Simulation summary

r²SCAN run on Au₂PdMn (P4/mmm, #123) finished: absorption cross section per particle volume (C_abs/V) for a small sphere immersed in water, 400 to 700 nm = 18 μm²/μm³, absorption cross section per particle volume (C_abs/V) for a small sphere immersed in water, 700 to 1350 nm = 6.3 μm²/μm³
HSE06 run on NaPrSnSe3 (C2) (remark: 4f levels left out) finished: calculated Eg = 2.11 eV
r2SCAN+rVV10 run on P21/c HfO2(10-1) on Fm-3m YN(100) finished: work of separation W_sep = 1.97 J m-2, closest atomic contact across the interface = 2.12 angstrom, dipole-induced potential shift at the interface = 1.12 eV
r²SCAN run on Ag₂Eu₃ (P4/mbm, #127) finished: net magnetic moment μ = 4.49 μB per atom
r²SCAN run on CrNbB₄ (P6/mmm, #191) finished: Bader volume averaged over Nb sites = 11.3 Å^3, Bader volume averaged over Cr sites = 8.5 Å^3, Bader volume averaged over B sites = 8.0 Å^3
r²SCAN run on Zn₄Au₃AgY₂ (P4̄m2, #115) finished: D(EF) = 0.46 per eV per atom
HSE06 run on AlIn₃Sb₂As₂ (C2, #5), under 1.5 GPa finished: calculated minimum direct band gap = 0.938 eV
r2SCAN+rVV10 shifted to the HSE06 gap run on C₁₈H₂₈Cl₂F₁₀P₂Pd (P1̄, #2) finished: long-wavelength limit of the optical refractive index n∞ = 1.65, optical permittivity ε_opt = 2.74, 589 nm refractive index = 1.68, optical anisotropy Δn in the long-wavelength limit = 0.079, refractive-index anisotropy at 589 nm = 0.091, Abbe number (νd) = 31
PBEsol run on Pd₃RhSc₄ (P4/mmm, #123), (1 1 0) facet, 6.8 Å thick finished: surface formation energy = 1.42 J m-2
r²SCAN run on IrTa₃ (Pm3̄n, #223), Mn on the Ta site (Mn_Ta), 1/24 substitution finished: a-axis length = 5.131 angstrom, doped-site bond distance d_avg, averaged over the 14 nearest neighbours = 2.963 angstrom, atomic volume change ΔΩ/Ω0 = -0.870 %
r2SCAN+rVV10 with HSE06 band edges run on Zr(101̄0)/1L TiS₃ contact (remark: the sheet didn't stay whole; this method failed a lab check: a barrier's change between two contacts, against spectra) finished: Schottky barrier Φn = -0.105 eV, Schottky barrier Φp = 1.22 eV
r²SCAN run on Ba2Cu3ScO6 (P4/mmm) finished: antiferromagnetic-to-paramagnetic transition temperature = 247 K, mean-field ordering temperature = 411 K, Weiss temperature = -334 K, magnon bandwidth = 493 meV, max. magnon speed = 150 km/s, minimum magnon velocity v_min = 5.8 km/s
r²SCAN run on quaternary Heusler SnNiCoMn finished: formation enthalpy = -0.22 eV atom⁻¹
r²SCAN run on In₂ZnPt₃Zr₃ (Amm2, #38) finished: elastic stiffness constant C11 = 182 GPa, elastic stiffness constant C12 = 112 GPa, elastic stiffness constant C13 = 121 GPa, elastic stiffness constant C22 = 243 GPa, elastic stiffness constant C23 = 112 GPa, elastic stiffness constant C33 = 249 GPa
r²SCAN run on ThAu2Sn (P63/mmc) finished: shear modulus of elasticity = 27 GPa, tensile modulus = 75 GPa
r²SCAN run on Ge(001) with a Hf overlayer finished: interface energy E_int = -0.98 J m-2
r²SCAN run on Ir₂Zr₂Ca (I4/mmm, #139) finished: interband contribution to ε2 at 0.5 eV = 43, interband contribution to ε2 at 0.75 eV = 18, interband contribution to ε2 at 1 eV = 17, interband contribution to ε2 at 1.25 eV = 13, interband contribution to ε2 at 1.5 eV = 14, interband contribution to ε2 at 2 eV = 12
r²SCAN run on Cu₇Rh₃ (C2/m, #12) finished: formation enthalpy = 0.06 eV atom⁻¹
r²SCAN run on RaCa₆O₁₇P₄ (R3̄m, #166) finished: minimum phosphorus–oxygen bond distance d_min = 1.53 angstrom, minimum calcium–oxygen bond distance d_min = 2.36 angstrom, minimum radium–oxygen bond distance d_min = 2.84 angstrom
r²SCAN run on Ga₂Co₃V₃ (Pn3̄m, #224) finished: mean atomic volume = 12.1 Å³/atom
r²SCAN run on Ru₃W (P6₃/mmc, #194) (remark: without LO-TO splitting) finished: highest optical phonon frequency at Γ = 250 cm-1
r²SCAN run on Fe5Co6Al (Immm) finished: ⟨q_Bader⟩(Fe) = 0.26 e, ⟨q_Bader⟩(Co) = -0.52 e, ⟨q_Bader⟩(Al) = 1.82 e
r²SCAN run on PbRh₂Cr (I4/mmm, #139), +2% (001) biaxial strain finished: mean atomic volume = 16.2 Å³/atom
r²SCAN run on NaScW2O8 (P2/c) finished: ⟨q_Bader⟩(Na) = 0.90 e, ⟨q_Bader⟩(Sc) = 2.15 e, ⟨q_Bader⟩(W) = 3.10 e, ⟨q_Bader⟩(O) = -1.16 e
SevenNet-0 (machine-learned potential) run on SnHgCu₂S₂Te₂ (C2, #5), Mg on the Cu site (Mg_Cu), 1/8 substitution finished: energy of substitution = -1.62 eV
r²SCAN run on Cu₂BaCs₂F₇ (I4/mmm, #139) finished: minimum copper–fluorine bond distance d_min = 1.98 angstrom, minimum barium–fluorine bond distance d_min = 2.78 angstrom, minimum cesium–fluorine bond distance d_min = 3.04 angstrom
AM05 run on Cd₂BaSb (P4mm, #99) finished: N(E) within ~0.2 eV of EF = 0.494 states/eV per atom, average vF = 4.485 10⁵ m/s, intraband plasma frequency ωp (isotropic average) = 3.108 eV, ωp (basal plane) = 3.261 eV, intraband plasma energy for polarisation parallel to the c axis = 2.777 eV, ρ0λ averaged over transport directions = 27.71 10⁻¹⁶ Ω m²
r²SCAN run on InCo₆La₁₂ (Im3̄, #204) finished: electron population outside the atomic regions per formula unit = 0.61
r²SCAN run on Sc₂CaO₄ (Pnma, #62) finished: strongest IR peak position = 303 cm-1, infrared intensity IIR of the strongest IR-active phonon = 2242 km/mol, IR intensity summed over all modes = 7049 km/mol, maximum polar-mode LO frequency ωLO = 716 cm-1
HSE06 run on MoRb₂Br₅I (I4mm, #107), neutral I on the Br site (I_Br) (5-fold site), relative to the pure elements, supercell of 36 atoms (remark: doubtful: it includes the strain energy of another functional's geometry) finished: E_f = 0.53 eV
r²SCAN run on α-Hf₂O₉P₂, at T = 600 K finished: force from third-order IFCs as % of that from second-order IFCs at classical thermal displacements = 18, Γ_4ph as a percentage of Γ_total for heat-carrying phonons = 25, 100 × κC/(κP + κC) = 17
r²SCAN run on NbGaCa₂O₆ (C2/m, #12) finished: minimum gallium–oxygen bond distance d_min = 1.97 angstrom, minimum niobium–oxygen bond distance d_min = 1.98 angstrom, minimum calcium–oxygen bond distance d_min = 2.32 angstrom